Calculated properties

At the r²SCAN with spin-orbit coupling level, CaSi2H4I2 (C2/m) shows a band gap with spin-orbit coupling in r2SCAN of 2.83 eV. According to r²SCAN with spin-orbit coupling, SrCaHgSbAs (Cmc21) has a band gap with spin-orbit coupling in r2SCAN of 0.14 eV. According to r²SCAN with spin-orbit coupling, TlPb3Se3F (P3m1) has a band gap with spin-orbit coupling in r2SCAN of 0.35 eV. According to r²SCAN with spin-orbit coupling, Pb2InS2I (P3m1) has a band gap with spin-orbit coupling in r2SCAN of 0.17 eV. As measured, RhAsS (phase not stated) has a band gap of 1.2 eV. According to r²SCAN with spin-orbit coupling, RhAsS (P213) has a band gap with spin-orbit coupling in r2SCAN of 1.38 eV. Measurements on Bi2S3 (Pnma) find a band gap of 1.3 eV (direct). At the r²SCAN with spin-orbit coupling level, orthorhombic Bi2S3 shows a band gap with spin-orbit coupling in r2SCAN of 1.17 eV. At the r²SCAN with spin-orbit coupling level, CdSb2Po2I4 (P3m1) shows a band gap with spin-orbit coupling in r2SCAN of 0.00 eV. In experiments on Ag2SrSiS4 (I-42m), the band gap is 2.08 eV (tetragonal). At the r²SCAN with spin-orbit coupling level, Ag2SrSiS4 (I-42m) shows a band gap with spin-orbit coupling in r2SCAN of 1.16 eV. At the r²SCAN with spin-orbit coupling level, Pt4Se3Br2 (I-4m2) shows a band gap with spin-orbit coupling in r2SCAN of 0.53 eV. At the r²SCAN with spin-orbit coupling level, CsSbSe2 (Cm) shows a band gap with spin-orbit coupling in r2SCAN of 0.75 eV. According to r²SCAN with spin-orbit coupling, copper zinc aluminum selenide (CuZn2AlSe4) (I-4) has a band gap with spin-orbit coupling in r2SCAN of 1.45 eV. According to r²SCAN with spin-orbit coupling, SrLaSn2As3 (R3m) has a band gap with spin-orbit coupling in r2SCAN of 0.12 eV. At the r²SCAN with spin-orbit coupling level, thallium tin fluoride (TlSnF3) (R3m) shows a band gap with spin-orbit coupling in r2SCAN of 2.39 eV. At the r²SCAN with spin-orbit coupling level, AgHg2Te2I (Cmc21) shows a band gap with spin-orbit coupling in r2SCAN of 0.47 eV.